When vanadium oxide (V4O7) in P-1 is calculated with r2SCAN+U, with HSE06's ε∞, the highest optical phonon frequency for q → 0 including the nonanalytic term is 728 cm^-1.